First-principles data

LuNbO3 (Pbca, No. 61) was studied in r²SCAN+rVV10, where its ΔHf equals -3.35 eV per atom.